Calculated properties

When Sc2CoAl4Si2 in I4/mmm is calculated with r2SCAN, the shear modulus is 74 GPa and the Young's modulus is 180 GPa.

We ran r2SCAN+rVV10 on Co3Te8 in R-3, rhombohedral and found that its shear modulus is 49 GPa and its Young's modulus is 116 GPa.

When V4NiGa in Cmmm, orthorhombic is calculated with r2SCAN, the shear modulus is 78.7 GPa, the Young's modulus is 208 GPa, the Poisson ratio is 0.32, the density is 7.19 g/cm³, the hydrostatic bulk modulus is 192 GPa and the universal anisotropy index is 0.48.

When NaBS2O8 in P2/c is calculated with r2SCAN, the shear modulus is 16.6 GPa, the Young's modulus is 42.5 GPa, the Poisson ratio is 0.28, the density is 2.46 g/cm³, the hydrostatic bulk modulus is 29.7 GPa and the universal anisotropy index is 2.6.

When CuZnP in R3m, rhombohedral is calculated with r2SCAN, the shear modulus is 28.8 GPa, the Young's modulus is 78.1 GPa, the Poisson ratio is 0.36, the density is 5.51 g/cm³, the hydrostatic bulk modulus is 86.3 GPa and the universal anisotropy index is 3.5.

We ran r2SCAN on Ba3Cr2S6 in R-3c and found that its shear modulus is 33 GPa and its Young's modulus is 83 GPa.

When V6CrMn in Amm2, orthorhombic is calculated with r2SCAN, the shear modulus is 56.1 GPa, the Young's modulus is 141 GPa, the Poisson ratio is 0.26, the density is 6.61 g/cm³, the hydrostatic bulk modulus is 94.1 GPa and the universal anisotropy index is 1.1.

We ran r2SCAN on La3Sc2Ga3O12 garnet and found that its shear modulus is 75 GPa and its Young's modulus is 193 GPa.

When ZnSb2 in P21/c, monoclinic is calculated with r2SCAN+rVV10, the shear modulus is 24.3 GPa, the Young's modulus is 62.1 GPa, the Poisson ratio is 0.28, the density is 5.61 g/cm³, the hydrostatic bulk modulus is 46.8 GPa and the universal anisotropy index is 0.43.

When LaPt4Ge12 in Im-3, cubic is calculated with r2SCAN, the shear modulus is 21 GPa and the Young's modulus is 60 GPa.

When HgNiO2 in R-3m is calculated with r2SCAN, the shear modulus is 29 GPa and the Young's modulus is 80 GPa.

When CdSnSbP in I212121, orthorhombic is calculated with r2SCAN+rVV10, the shear modulus is 24 GPa and the Young's modulus is 62 GPa.

When Fe3AlSi2 in P4/mmm, tetragonal is calculated with r2SCAN, the shear modulus is 154 GPa, the Young's modulus is 383 GPa, the Poisson ratio is 0.24, the density is 6.58 g/cm³, the hydrostatic bulk modulus is 247 GPa and the universal anisotropy index is 0.01.

When NaTlS2 in R-3m, rhombohedral is calculated with r2SCAN, the shear modulus is 20.3 GPa, the Young's modulus is 53.2 GPa, the Poisson ratio is 0.31, the density is 5.44 g/cm³, the hydrostatic bulk modulus is 45.0 GPa and the universal anisotropy index is 0.44.

We ran r2SCAN on Sc4Ni3Cu in P4/mmm and found that its shear modulus is 48.0 GPa, its Young's modulus is 126 GPa, its Poisson ratio is 0.31, its density is 5.47 g/cm³, its hydrostatic bulk modulus is 111 GPa and its universal anisotropy index is 0.05.

We ran r2SCAN+rVV10 on BaPdPtSb2 in I4/mmm, tetragonal and found that its shear modulus is 36.2 GPa, its Young's modulus is 95.6 GPa, its Poisson ratio is 0.32, its density is 9.32 g/cm³, its hydrostatic bulk modulus is 88.4 GPa and its universal anisotropy index is 0.11.

We ran r2SCAN+rVV10 on monoclinic FeAsO4 and found that its shear modulus is 39 GPa and its Young's modulus is 102 GPa.

When CaIn2As2Se2S2 in R-3m, rhombohedral is calculated with r2SCAN+rVV10, the shear modulus is 16 GPa and the Young's modulus is 41 GPa.

When ZrRh2Si2 in I4/mmm, tetragonal is calculated with r2SCAN, the shear modulus is 104 GPa, the Young's modulus is 266 GPa, the Poisson ratio is 0.28, the density is 7.71 g/cm³, the hydrostatic bulk modulus is 203 GPa and the universal anisotropy index is 0.20.

We ran r2SCAN+rVV10 on Sr6GaN2 in C2/m, monoclinic and found that its shear modulus is 17.4 GPa, its Young's modulus is 43.9 GPa, its Poisson ratio is 0.26, its density is 3.59 g/cm³, its hydrostatic bulk modulus is 30.5 GPa and its universal anisotropy index is 1.5.

When Ru2PdGa3 in Cmmm, orthorhombic is calculated with r2SCAN, the shear modulus is 93.7 GPa, the Young's modulus is 244 GPa, the Poisson ratio is 0.30, the density is 10.4 g/cm³, the hydrostatic bulk modulus is 204 GPa and the universal anisotropy index is 0.05.

When LaRhPdIn in P-6m2, hexagonal is calculated with r2SCAN, the shear modulus is 28.3 GPa, the Young's modulus is 76.4 GPa, the Poisson ratio is 0.35, the density is 8.91 g/cm³, the hydrostatic bulk modulus is 83.4 GPa and the universal anisotropy index is 0.09.

We ran r2SCAN on La3Ir7Zn2 in R-3m, rhombohedral and found that its shear modulus is 67.6 GPa, its Young's modulus is 181 GPa, its Poisson ratio is 0.34, its density is 14.4 g/cm³, its hydrostatic bulk modulus is 183 GPa and its universal anisotropy index is 0.39.

We ran r2SCAN on Ca2AuGa3Al4 in P-4m2, tetragonal and found that its shear modulus is 35.0 GPa, its Young's modulus is 90.1 GPa, its Poisson ratio is 0.29, its density is 4.97 g/cm³, its hydrostatic bulk modulus is 69.4 GPa and its universal anisotropy index is 0.33.